Computed values

DFT-HSE06 gives TlAlI4 (P21/c) a theoretical smallest direct gap of 4.35 eV and a theoretical band gap in the presence of spin-orbit coupling of 3.65 eV.